Computed values

Calculations on MgHfPdZn (F-43m) with r²SCAN yield an unscreened Drude plasma energy of 4.56 eV, an energy of the lowest plasmon mode of 13.34 eV, a LSPR quality factor −ε′/ε″ (λ = 633 nm) of 0.32, an absorptance averaged over the solar spectrum in the opaque limit of 42 %, a luminous transmittance T_lum for a 10 nm thin film of 41 % and an absorptive part ε_2 of the interband dielectric function averaged from 800 to 2500 nm of 41.